Simulation summary

Crystal & Space group & System & Theory & Result \\
\hline
KCuSe & P63/mmc & - & r²SCAN & volumetric mass density 4.18 g/cc; energy relative to the most stable decomposition products 13 meV atom⁻¹; E$_{coh}$ per atom 3.23 eV per atom \\
La$_4$PdO$_7$ & No. 12 & - & r²SCAN & net magnetic moment μ 0.00 μB/atom \\
wurtzite-derived ZnSiN$_2$ & - & - & HSE & calculated band gap 4.85 eV \\
C15 HfW$_2$ & No. 227 & uniaxial [111] strain of +1%, laterally clamped & GGA-PBEsol & ρ$_0$ × λ (∥ c) 15.07 10⁻¹⁶ Ω m²; energy difference ΔE with respect to the unstrained lattice 2.040 meV atom⁻¹; stress along the uniaxial loading direction (positive for tension) 3.655 GPa \\